Calculated properties

## Bi3Te2Se [P-3m1, No. 164]
PET-OMat-S+D3(BJ) (machine-learned potential) results
unit cell volume: 386.9 Å³
number of atoms in the cell: 12
volume per atom: 32.24 Å³

## Cd3Mg2Se4Te [Cm, No. 8]
GGA-PBEsol results
unit cell volume: 575.1 Å³
number of formula units Z: 2